Calculated properties

VCu (space group Pm-3m, cubic) | rSCAN | density of electronic states g(E) within roughly 0.2 eV on either side of the Fermi level 0.790 states/eV per atom | average Fermi velocity 2.235 10⁵ m/s
Hg2WO4 (mercury(I) tungstate) (space group C2/c, monoclinic) | r2SCAN+rVV10 | rms atomic displacement of mercury per Cartesian direction at 298 K 0.123 Å | rms atomic displacement of tungsten per Cartesian direction at 298 K 0.088 Å | rms atomic displacement of oxygen per Cartesian direction at 298 K 0.113 Å
K2MoO3S (100) (space group C2/m, monoclinic), terminated by K over O | r2SCAN | theoretical surface band gap 3.25 eV
SrAgGe2 (space group P2_1/m, monoclinic) | r2SCAN | real permittivity ε′ at 633 nm 8.9 | imaginary permittivity ε″ at 633 nm 13
La13Al2 (space group P-1, triclinic) | r2SCAN | intraband plasma frequency 1.53 eV | root-mean-square Fermi velocity 1.67 ×10⁵ m/s | ρ0 × λ 38.0 ×10⁻¹⁶ Ω m² | ħω_p,min 1.44 eV | maximum Drude plasma frequency 1.66 eV | ρλ along the most favorable axis 32.8 ×10⁻¹⁶ Ω m²
Na4BaBr6 (space group Cmcm, orthorhombic) | r2SCAN+rVV10 | formation energy per atom -1.99 eV per atom
CsGaHP3O10 (space group C2), electrons | r2SCAN+SOC | Seebeck coefficient at 600 K and a carrier concentration of 1e+18 cm⁻³ -493 uV/K | Seebeck coefficient at 600 K and a carrier concentration of 1e+19 cm⁻³ -297 uV/K | Seebeck coefficient at 600 K and a carrier concentration of 1e+20 cm⁻³ -123 uV/K
Ca2Pd3As (space group R-3m, rhombohedral) | r2SCAN | width of the hyperbolic region 0.00 eV | average interband ε₂ between 800 and 2500 nm 37
Ba4CaMn2O9 (space group P321, trigonal) | r2SCAN+U | formation energy per atom -2.77 eV per atom
HfVS2Se2 (space group C2/m) | MS-B86bl (remark: doubtful: it includes the strain energy of another functional's geometry) | formation energy per atom -1.03 eV per atom
C11H16BNO4 (space group P2_1, monoclinic) | r2SCAN+rVV10 | principal EFG component Vzz at the B site 3.09 ×10²¹ V/m² | EFG asymmetry parameter η at the B site 0.40 | unsigned quadrupole coupling constant (QCC) of B 3.03 MHz | B NQR frequency ν_NQR (highest line) 1.55 MHz | principal EFG component Vzz at the N site -3.07 ×10²¹ V/m² | EFG asymmetry parameter η at the N site 0.96
AgFe2S3 (space group P2_1/c, monoclinic) | r2SCAN shifted to the HSE06 gap | theoretical optical absorption onset relative to Eg 0.18 eV | absorption threshold for vertical transitions at α = 10 μm⁻¹ 2.59 eV | absorption coefficient at 589 nm from direct transitions 0.00 per μm | ideal PCE at 0.5 μm absorber thickness (direct transitions only) 14.5 %